HgAgCuSiTe4 (space group No. 82) was studied in DFT-PBEsol, where its volume of the conventional unit cell equals 461.8 Å³ and its number of formula units Z equals 2.
InCoCuO4 (space group No. 10) was studied in r²SCAN+U, where its volume of the conventional unit cell (Z = 2) equals 160.9 Å³.
FeCuTlKS3 (space group No. 13) was studied in DFT-r2SCAN, where its volume of the conventional unit cell equals 387.9 Å³ and its number of formula units Z equals 2.
rocksalt mercury(II) telluride (space group No. 225) was studied in SevenNet-l3i5 (machine-learned potential), where its volume of the conventional unit cell equals 233.0 Å³, its number of formula units Z equals 4 and its volume per atom equals 29.13 Å³.
rhombohedral elemental antimony (space group No. 166) was studied in PET-OMAD-S (machine-learned potential), where its volume of the conventional unit cell (hexagonal axes, 6 atoms) equals 178.5 Å³ and its volume per atom equals 29.75 Å³.
ZnGeAs2 (zinc germanium diarsenide) (space group No. 5) was studied in DFT-r2SCAN, where its volume of the conventional unit cell equals 180.2 Å³ and its number of atoms in the cell equals 8.
Mg3N2 (trimagnesium dinitride) (space group No. 194) was studied in MACE-MPA-0 (machine-learned potential), where its volume of the conventional unit cell (Z = 2) equals 126.6 Å³.
Within DFT-r2SCAN, MoRuCo2 (space group P4/mmm) is found to have a volume of the conventional unit cell (4 atoms) of 48.79 Å³.
Within r²SCAN+rVV10, Ca3Bi2 (tricalcium dibismuthide) (space group No. 167) is found to have a volume of the conventional unit cell (hexagonal axes) of 1154 Å³, a number of atoms in the cell of 30 and a volume per atom of 38.48 Å³.
Within DFT-r2SCAN, NiCoW2Si2 (space group No. 38) is found to have a volume of the conventional unit cell (Z = 4) of 289.0 Å³.
Within DFT-HSE06, Mo3Cu8SO19F (space group No. 6) is found to have a volume of the conventional unit cell (Z = 1) of 440.3 Å³.
Within DFT-r2SCAN, Rb2LiNiO4 (space group I-4) is found to have a volume of the conventional unit cell of 258.2 Å³, a number of formula units Z of 2 and a volume per atom of 16.14 Å³.
CuYP (space group No. 189) was studied in DFT-r2SCAN, where its volume of the conventional unit cell equals 155.7 Å³, its number of atoms in the cell equals 9 and its volume per atom equals 17.30 Å³.
Ni3Hf2Si (space group No. 194) was studied in DFT-r2SCAN, where its volume of the conventional unit cell equals 164.2 Å³ and its number of atoms in the cell equals 12.
Within HSEsol, cotunnite-type tin dichloride (space group No. 62) is found to have a volume of the conventional unit cell of 317.5 Å³ and a number of formula units Z of 4.
Within DFT-PBEsol, H2InFeO4 (space group No. 6) is found to have a volume of the conventional unit cell of 78.28 Å³ and a number of formula units Z of 1.
PtCo (space group No. 221) was studied in SCAN, where its volume of the conventional unit cell (2 atoms) equals 27.03 Å³ and its volume per atom equals 13.52 Å³.
Within DFT-r2SCAN, Bi2Ba3P4 (space group No. 15) is found to have a volume of the conventional unit cell (Z = 4) of 1184 Å³.
Within MACE-MPA-0 (machine-learned potential), Cr3V (space group No. 225) is found to have a volume of the conventional unit cell of 193.6 Å³, a number of atoms in the cell of 16 and a volume per atom of 12.10 Å³.
Within DFT (LDA), Al5P2As3 (space group R3m) is found to have a volume of the conventional unit cell (hexagonal axes) of 641.0 Å³ and a number of formula units Z of 3.
ZnCuSe2 (space group No. 160) was studied in DFT-r2SCAN, where its volume of the conventional unit cell (hexagonal axes) equals 513.1 Å³ and its number of atoms in the cell equals 24.
MoZn8Ag16Si7O32 (space group No. 1) was studied in DFT-r2SCAN, where its volume of the conventional unit cell equals 851.8 Å³ and its number of formula units Z equals 1.
InSc3Ga2N6 (space group No. 8) was studied in DFT-PBEsol, where its volume of the conventional unit cell equals 261.1 Å³, its number of atoms in the cell equals 24 and its volume per atom equals 10.88 Å³.
Ga2In2Ag (space group No. 127) was studied in DFT-r2SCAN, where its volume of the conventional unit cell equals 213.7 Å³, its number of formula units Z equals 2 and its volume per atom equals 21.37 Å³.
In2Ru2Mg3 (space group No. 166) was studied in MACE-MPA-0 (machine-learned potential), where its volume of the conventional unit cell (hexagonal axes) equals 386.7 Å³ and its number of atoms in the cell equals 21.
Ta3As5 (space group Cmcm) was studied in DFT-r2SCAN (remark: doubtful: this method may have relaxed the cell to another structure than the given one), where its volume of the conventional unit cell equals 686.9 Å³ and its number of formula units Z equals 4.
Within BEEF-vdW, marcasite-type chromium diantimonide is found to have a volume of the conventional unit cell of 143.5 Å³ and a number of formula units Z of 2.
AuRbKBr3Cl (space group No. 6) was studied in N12, where its volume of the conventional unit cell equals 249.9 Å³ and its number of formula units Z equals 1.
Within PBE+D3(BJ), MgSn5O6 (space group No. 99) is found to have a volume of the conventional unit cell of 208.0 Å³ and a number of atoms in the cell of 12.
Os2Si3 (osmium sesquisilicide) (space group No. 60) was studied in BLYP, where its volume of the conventional unit cell (Z = 8) equals 596.4 Å³ and its volume per atom equals 14.91 Å³.
CuInS2 (copper indium disulfide) (space group No. 194) was studied in SevenNet-l3i5 (machine-learned potential), where its volume of the conventional unit cell (8 atoms) equals 190.6 Å³.
AlTi3Ru2 (space group No. 38) was studied in DFT-PBEsol (remark: doubtful: it relaxed to a cell whose proportions differ from the given one's by over 8%), where its volume of the conventional unit cell equals 176.6 Å³ and its number of atoms in the cell equals 12.